DFT results

We ran r2SCAN on Pd$_3$Au (Imm2, no. 44) and found that its mean net atomic charge of Pd from Bader analysis is 0.04 e and its mean net atomic charge of Au from Bader analysis is -0.11 e.
We ran r2SCAN+U+rVV10 on Zn2MnBr6 (Ibam) and found that its mean net atomic charge of Zn from Bader analysis is 1.03 e, its mean net atomic charge of Mn from Bader analysis is 1.32 e and its mean net atomic charge of Br from Bader analysis is -0.56 e.
We ran r2SCAN on LiNbFeSi (F$\bar{4}$3m, no. 216) and found that its mean net atomic charge of Li from Bader analysis is 0.81 e, its mean net atomic charge of Nb from Bader analysis is 0.88 e, its mean net atomic charge of Fe from Bader analysis is -0.88 e and its mean net atomic charge of Si from Bader analysis is -0.81 e.
We ran r2SCAN on LaAl$_8$ (I4/mmm, no. 139) and found that its mean net atomic charge of La from Bader analysis is 0.96 e and its mean net atomic charge of Al from Bader analysis is -0.12 e.
We ran r2SCAN on Sc$_2$Ga$_2$Te (R$\bar{3}$m, no. 166) and found that its mean net atomic charge of Sc from Bader analysis is 1.55 e, its mean net atomic charge of Ga from Bader analysis is -0.88 e and its mean net atomic charge of Te from Bader analysis is -1.34 e.
When Cu$_2$AuGe$_4$ (C2/m, no. 12) is calculated with r2SCAN, the mean net atomic charge of Cu from Bader analysis is -0.05 e, the mean net atomic charge of Au from Bader analysis is -0.58 e and the mean net atomic charge of Ge from Bader analysis is 0.17 e.
We ran r2SCAN+rVV10 on Sr$_3$ScAs$_3$ (Pnma, no. 62) and found that its mean net atomic charge of Sr from Bader analysis is 1.41 e, its mean net atomic charge of Sc from Bader analysis is 1.59 e and its mean net atomic charge of As from Bader analysis is -1.95 e.
When CaRhAsO$_6$ (P$\bar{3}$1c, no. 163) is calculated with r2SCAN, the mean net atomic charge of Ca from Bader analysis is 1.68 e, the mean net atomic charge of Rh from Bader analysis is 1.82 e, the mean net atomic charge of As from Bader analysis is 2.85 e and the mean net atomic charge of O from Bader analysis is -1.06 e.